{"compound": "iron(III) oxide", "space_group": "#24", "method": "r2SCAN+U", "cell volume V [Å³]": 878.4, "number of formula units Z": 16}
{"compound": "PdCo3Fe4", "space_group": "#229", "method": "DFT (LDA)", "cell volume V (Z = 2) [Å³]": 180.1}